Within DFT-r2SCAN, In2AsSb (No. 115) is found to have a cell volume V of 127.2 Å³, a number of formula units Z of 1 and a volume per atom of 31.79 Å³.
Within DFT-r2SCAN, LaNiCu2 (Cmcm) is found to have a cell volume V of 276.5 Å³, a number of atoms in the cell of 16 and a volume per atom of 17.28 Å³.
Within DFT-r2SCAN, CoCuNa4S4 (No. 23) is found to have a cell volume V of 396.2 Å³, a number of atoms in the cell of 20 and a volume per atom of 19.81 Å³.
AuCa2PBr2 (No. 194) was studied in DFT-r2SCAN, where its cell volume V (Z = 2) equals 330.2 Å³ and its volume per atom equals 27.52 Å³.
TiMoZn4 (P4/mmm) was studied in HSEsol+SOC, where its cell volume V (Z = 1) equals 85.72 Å³.
2H-AlN was studied in DFT (LDA), where its cell volume V (Z = 2) equals 40.58 Å³.
Within HSEsol, Sr4GeSe5 (No. 79) is found to have a cell volume V of 573.6 Å³, a number of formula units Z of 2 and a volume per atom of 28.68 Å³.
Within DFT-PBEsol, CuAuTi2 (No. 99) is found to have a cell volume V (4 atoms) of 60.47 Å³.
Hf3Ge2 (No. 127) was studied in PET-OMATPES (a learned potential that was trained on r2SCAN), at its own relaxed structure and not DFT's, where its cell volume V equals 186.6 Å³ and its number of atoms in the cell equals 10.
Cs3(CO3)Cl (R-3c) was studied in r2SCAN+rVV10, where its cell volume V (hexagonal axes, Z = 6) equals 1232 Å³.
SnHg2Cu2Se5 (No. 1) was studied in r2SCAN+rVV10, where its cell volume V (Z = 1) equals 258.0 Å³ and its volume per atom equals 25.80 Å³.
Within DFT-r2SCAN, In2Pd9Y (No. 123) is found to have a cell volume V of 196.8 Å³ and a number of formula units Z of 1.